Within r²SCAN, the (001) surface of BaAg2Sn2 (space group I4/mmm) (ending in Ba over Sn) is found to have a work function φ of 2.02 eV.
Within r²SCAN, the (111) surface of Ba2AgGa7 (space group P-4m2) is found to have a work function φ of 3.42 eV.
Within HSE06+D3(BJ), a sheet of tetragonal V2S (space group P4/nmm, no. 129) (thickness 1 layer) is found to have a work function φ of 4.23 eV.
the (010) orthorhombic La3Mg2Au3Sn surface (space group Amm2, no. 38) (outermost layer Mg, subsurface LaAuSn) was studied in r²SCAN, where its work function φ equals 3.43 eV.
the (100) cubic Li3Au surface (space group Fm-3m, no. 225) (outermost layer a half layer of Li, subsurface LiAu) was studied in r²SCAN, where its work function φ equals 2.77 eV.
Within r2SCAN+rVV10, the (100) monoclinic Y4IrTe2Se surface (space group P2/m, no. 10) (outermost layer a half layer of TeSe, subsurface Y) is found to have a work function φ of 4.70 eV.
Within r²SCAN, the (111) orthorhombic Sc2Ta3Ge4 surface (space group Pnma, no. 62) is found to have a work function φ of 4.21 eV.
Within SCAN+rVV10, the (100) tetragonal SrAg2Al2 surface (space group I4/mmm, no. 139) (8.7 Å slab) is found to have a work function φ of 3.60 eV.
Within GGA-PBEsol, the (110) cubic MoZn7 surface (space group Fm-3m, no. 225) is found to have a work function φ of 4.37 eV.
Within r²SCAN, the (0001) hexagonal ScMn6Ge6 surface (space group P6/mmm, no. 191) (outermost layer 2 Ge, subsurface Ge) is found to have a work function φ of 5.04 eV.
Within r²SCAN, the (10-1) surface of ZrNbCo2 (space group P21/m) (ending in Co over Zr) is found to have a work function φ of 3.77 eV.
Within r²SCAN, the (30-31) hexagonal Rh3Ir surface (space group P6_3/mmc, no. 194) is found to have a work function φ of 5.14 eV.
the (10-10) hexagonal YNi2Ga surface (space group P6_3/mmc, no. 194) (10.6 Å slab) was studied in HSE, where its work function φ equals 3.46 eV.
Within r²SCAN, the (215) tetragonal NbW9 surface (space group P4/mmm, no. 123) is found to have a work function φ of 4.22 eV.
the (11-20) NiAs-type ScTe surface (10.1 Å slab) was studied in r²SCAN, where its work function φ equals 3.34 eV.
Within r2SCAN+rVV10, the (01-12) rhombohedral La8GeAs3Se4 surface (space group R-3m, no. 166) (outermost layer La4As2Se2, subsurface La4GeAsSe2) is found to have a work function φ of 2.74 eV.